Computed values

[HSE06 hybrid DFT] InCr₂B₂ in Cmmm, uniaxial strain ε = +1.5% along [010]: electronic density of states near the Fermi level (within about 0.2 eV) = 0.496 states/eV per atom, E_strain = 1.527 meV atom⁻¹, uniaxial stress σ (positive in tension) = 3.126 GPa
[r2SCAN meta-GGA] CaAg2GeS4 in I222 (remark: has imaginary modes): most negative phonon frequency = -61 cm-1, maximum phonon frequency = 407 cm-1, ωLO,max at Γ = 407 cm-1